Crystal & Symmetry & Case & Method & Remark & Result \\
\hline
Mg₂ZnGa₃ & Cm & - & r2SCAN & - & second-order elastic constant C11 97.9 GPa; second-order elastic constant C12 41.7 GPa; second-order elastic constant C13 37.5 GPa; second-order elastic constant C22 115 GPa; second-order elastic constant C23 30.4 GPa; second-order elastic constant C33 137 GPa \\
Mg₂AgInSe₄ & I4̄2m & biaxially strained by -1.5% in the (100) plane & HSE06 & - & V/N 27 A^3/atom \\
Sc₂HCl₃ & C2/m & - & r²SCAN+rVV10 & - & closest Sc–H contact distance 2.02 angstrom; closest Sc–Cl contact distance 2.49 angstrom \\
Sr₂ScBiO₆ & R3̄ & fixed Ba₂ScBiO₆ cell & HSE06 & without LO-TO splitting & highest optical phonon frequency at Γ 671 cm-1 \\